| Crystal | Space group | Functional | Remark | Result |
|---|---|---|---|---|
| LiF·2H<sub>2</sub>O | Pna2<sub>1</sub>, #33 | r2SCAN+rVV10 | - | magnetic moment 0.00 μB/formula unit |
| Ti<sub>2</sub>CuGa | P4/mmm, #123 | DFT-r2SCAN | the magnetic order is undecided | net magnetic moment per formula unit 1.79 μB |
| YFeVO<sub>4</sub> | P2<sub>1</sub>/m, #11 | DFT-r2SCAN | - | magnetic moment 0.00 μB per formula unit |
| CsSc4FeIrTe2 | P4/mmm | DFT-PBEsol | - | net moment 0.00 μB/formula unit |
| ReFeRhGe | F-43m, #216 | DFT-PBEsol | another spin order may be lower | net moment 2.62 μB/formula unit |
| CeCoB<sub>4</sub> | I4/mmm, #139 | DFT-r2SCAN | - | magnetic moment 0.44 μB/formula unit |
| Fe3Co2Ni | P2/m | DFT-PBEsol | another spin order may be lower | magnetic moment 12.00 μB per formula unit |
| SrMgF4 | Cmc21 | r2SCAN0 | - | magnetic moment 0.00 μB per formula unit |
| La<sub>7</sub>Ni<sub>2</sub>B<sub>4</sub>C<sub>7</sub> | I4/mmm, #139 | DFT-r2SCAN | - | net moment 0.16 μB per formula unit |
| P3N5 | Pbam | DFT-r2SCAN | - | magnetic moment 0.00 μB per formula unit |
| lithium manganese silicate | Cc, #9 | r2SCAN+U | - | total magnetic moment 0.00 μB/formula unit |
| TaWCo<sub>9</sub>Cu | R3m, #160 | DFT-PBEsol | another spin order may be lower | magnetic moment 8.24 μB/formula unit |
| Na2CuO2 | Immm | TPSS | other calculations of this phase find no net moment | magnetic moment 1.00 μB/formula unit |
| AcPaO4 | I41/amd | DFT-r2SCAN | - | total magnetic moment 0.00 μB per formula unit |
| RbErMgCl<sub>6</sub> | P312, #149 | r2SCAN+rVV10 | 4f moments left out | net moment 0.00 μB/formula unit |
| Rb<sub>2</sub>LiYF<sub>6</sub> | Fm-3m, #225 | DFT-HSE06 | - | magnetic moment 0.00 μB/formula unit |
| Tb7HfS12 | Pnnm | r2SCAN+rVV10 | 4f moments left out | magnetic moment 0.00 μB per formula unit |
| AgFeMo2O8 | P2/c | r2SCAN+rVV10 | - | net magnetic moment 0.00 μB/formula unit |
| cubic SrRuO3 | Pm-3m | DFT-r2SCAN | - | magnetic moment 2.07 μB per formula unit |
| Ta<sub>2</sub>Fe<sub>3</sub>Mn | R-3m, #166 | PBEsol+SOC | - | magnetic moment 5.91 μB per formula unit |
| GdTi2Mn3 | P4/mmm | PBEsol+U | not the ground state | magnetic moment per formula unit 10.66 μB |
| CuAl<sub>3</sub>P<sub>2</sub>Te<sub>2</sub> | P-4m2, #115 | DFT-r2SCAN | - | total spin moment 0.00 μB/formula unit |
| NaAgFe<sub>2</sub>O<sub>4</sub> | P-3m1, #164 | r2SCAN+U | - | magnetic moment 0.00 μB/formula unit |
| CsSc<sub>6</sub>Te<sub>8</sub> | Pmma, #51 | DFT-r2SCAN | - | magnetic moment per formula unit 0.00 μB |
| Hf3Co3GeSi2 | P-62m | rVV10 | another spin order may be lower | magnetic moment 0.77 μB/formula unit |
| CaCrGeO<sub>5</sub> | C2/c, #15 | PBE+U | another spin order may be lower | magnetic moment 2.0 μB/formula unit |
| MnFePd<sub>3</sub>Co<sub>3</sub> | P2/m, #10 | AM05 | another spin order may be lower | total magnetic moment 12.34 μB/formula unit |
| Ni<sub>5</sub>O<sub>8</sub> | F-43m, #216 | optB88-vdW | - | magnetic moment per formula unit 0.00 μB |
| KCuAu<sub>6</sub> | C2/m, #12 | DFT-r2SCAN | - | magnetic moment 0.00 μB per formula unit |
| NbBi<sub>2</sub> | C2/m, #12 | DFT-r2SCAN | - | total magnetic moment 0.00 μB per formula unit |
| Y2Mn3P4 | P-3m1 | r2SCAN+rVV10 | - | magnetic moment per formula unit 0.00 μB |
| Ba<sub>4</sub>Nb<sub>2</sub>O<sub>9</sub> | P6<sub>3</sub>/m, #176 | r2SCAN+rVV10 | - | total spin moment per formula unit 0.00 μB |